Simulation summary

| formula | symmetry | case | theory | result |
|---|---|---|---|---|
| Sr3Co2NbO9 | C2 | - | r2SCAN+U | energy above the convex hull 36 meV atom⁻¹; D_calc 5.65 g/cm3 |
| NbAl6 | #12 | uniaxial strain ε = +0.8% along [001] | r2SCAN+SOC | D(E) averaged from about 0.2 eV below to about 0.2 eV above E_F 0.453 states/eV per atom |
| Y2FeAl3 | #194 | - | r2SCAN meta-GGA | N(E_F) 0.64 per eV per atom |
| PdAg3 | #25 | - | r2SCAN meta-GGA | magnetic moment per atom 0.00 μB per atom |